Calculations on Sr2Ir4AlGe3 in P-4m2 with DFT (r2SCAN) yield a bulk elastic modulus of 134 GPa.